Computed values

According to r²SCAN with HSE06 band edges, Sb on Ge's site in Li2GeO3 (Cmc21) (remark: further charges may be stable) has a zero-phonon line (ZPL) for hole capture at q = -1 of 3.49 eV, an E_rel (h⁺ capture at q = -1) of 1.28 eV, a mean energy of the phonons coupled to hole capture by a centre of charge -1 of 54 meV, a HR factor S, lower limit (h⁺ capture, charge state -1) of 23.5, a classical NMP hole-capture barrier (initial charge state -1) of 0.96 eV and an emission peak energy for radiative hole capture in charge state -1 of 2.21 eV.